* La3PtRh8 (R-3m): r²SCAN states at the Fermi level 0.85 per eV per atom
* P12Ru19Yb5 (P-62m): r²SCAN states at the Fermi level 0.96 per eV per atom
* B6Ho2Ni3 (Cmmm): r²SCAN states at the Fermi level 0.32 per eV per atom
* La3Si3Cl2 (C2/m): r2SCAN+rVV10 states at the Fermi level 0.29 per eV per atom
* NbVZn4 (F-43m): r²SCAN states at the Fermi level 0.80 per eV per atom
* CrRh6Ta (P4/mmm): r²SCAN states at the Fermi level 0.74 per eV per atom
* Al2La2Sc (P4/mbm): r²SCAN states at the Fermi level 1.13 per eV per atom
* Ba2O6OsRu (R-3m): r²SCAN states at the Fermi level 0.25 per eV per atom
* CV3Zn2 (P4132): r²SCAN states at the Fermi level 0.50 per eV per atom
* InPtRuZr (I-4m2): r²SCAN states at the Fermi level 0.25 per eV per atom
* SnZn11 (I41/amd): r²SCAN states at the Fermi level 0.21 per eV per atom
* Ge4In2Sr3 (C2/m): r²SCAN states at the Fermi level 0.067 per eV per atom